First-principles data

[GGA-PBEsol] GePt₆Si₃ (space group C2/m, #12): volume of the conventional unit cell (20 atoms) = 303.1 Å³
[r2SCAN+U] FeMnO₅V (space group Cmc2₁, #36): cell volume V = 841.0 Å³, number of atoms in the cell = 64
[DFT-LDA] Pt2Mo-type Ni₂V: unit cell volume (6 atoms) = 63.97 Å³
[GGA-PBE] GeMg₂O₆Sn (space group R3, #146): unit cell volume (hexagonal axes) = 326.3 Å³, number of formula units Z = 3
[r²SCAN] CaWB4 (space group Cmmm): conventional cell volume = 252.7 Å³, number of atoms in the cell = 24, volume per atom = 10.53 Å³
[r²SCAN] Cu₄VZr (space group F4̄3m, #216): cell volume V = 335.0 Å³, number of atoms in the cell = 24
[r²SCAN] Ca₂Li₂MgN₄Si (space group C2/m, #12): unit cell volume = 459.2 Å³, number of atoms in the cell = 40, volume per atom = 11.48 Å³
[GGA-PBE] Ge2N2O (space group Cmc21): unit cell volume = 287.3 Å³, number of atoms in the cell = 20